DFT results

- Rh2Zn3 [P4/m]: DFT (r2SCAN) energy above hull 8 meV/atom, cohesive energy 3.50 eV/atom, states at Fermi level 0.22 per eV per atom, unenhanced Sommerfeld coefficient 2.55 mJ/(mol K²), density 9.92 g/cm³
- TiTaZnC [R3m]: PBEsol+DMFT electronic heat capacity coefficient γ 7.280 mJ/(mol K²)
- HfNb₂ [P6̄m2]: PBEsol+DMFT electronic heat capacity coefficient γ 8.937 mJ/(mol K²)
- BaEu₂Mn₂O₇ [Cmcm]: r2SCAN+U energy above hull 0.0 meV/atom, states at Fermi level 0.62 per eV per atom, unenhanced Sommerfeld coefficient 17.5 mJ/(mol K²), density 7.23 g/cm³
- MgPd₂Cu [Fm3̄m]: DFT (r2SCAN) energy above hull 0.0 meV/atom, cohesive energy 3.93 eV/atom, states at Fermi level 0.17 per eV per atom, unenhanced Sommerfeld coefficient 1.60 mJ/(mol K²), density 8.78 g/cm³
- CrNi2Ir [P4/mmm]: DFT (r2SCAN) energy above hull 51 meV/atom, cohesive energy 5.05 eV/atom, states at Fermi level 1.00 per eV per atom, unenhanced Sommerfeld coefficient 9.40 mJ/(mol K²), density 12.53 g/cm³, formation energy with spin-orbit coupling -0.077 eV/atom
- Sc₃GaS [Pnma]: DFT (r2SCAN) energy above hull 24 meV/atom, cohesive energy 4.73 eV/atom, states at Fermi level 0.51 per eV per atom, unenhanced Sommerfeld coefficient 5.95 mJ/(mol K²), density 3.96 g/cm³
- RbMo₂PoO₈ [C2/c]: DFT (r2SCAN) energy above hull 64 meV/atom, cohesive energy 4.95 eV/atom, states at Fermi level 0.19 per eV per atom, unenhanced Sommerfeld coefficient 5.5 mJ/(mol K²), density 6.30 g/cm³, formation energy with spin-orbit coupling -1.838 eV/atom
- Sc₃Zr₂N₅ [C2/m]: r2SCAN, harmonic, at constant volume harmonic heat capacity at 298 K by r2SCAN 190 J/(mol K)
- IrAsTe [P213]: DFT (PBEsol) lowest optical phonon at the zone centre (negative if imaginary) 100.0 cm⁻¹, mean linear thermal expansion coefficient at 300 K 6.118 10⁻⁶/K, mean Grüneisen parameter at 300 K 1.468, heat capacity at constant pressure at 300 K 70.65 J/(mol K), entropy at 298.15 K 93.51 J/(mol K)
- In2SnSe [I-42d]: r2SCAN+rVV10 vibrational entropy (50 K) 36.4 J/(mol K), vibrational entropy (100 K) 80.0 J/(mol K), vibrational entropy (200 K) 139.6 J/(mol K), vibrational entropy (298 K) 177.6 J/(mol K), vibrational entropy (600 K) 246.0 J/(mol K), vibrational entropy (1000 K) 296.8 J/(mol K)
- Zr₄Cu [I4/m]: DFT (r2SCAN) energy above hull 67 meV/atom, cohesive energy 5.34 eV/atom, states at Fermi level 1.11 per eV per atom, unenhanced Sommerfeld coefficient 13.05 mJ/(mol K²), density 6.83 g/cm³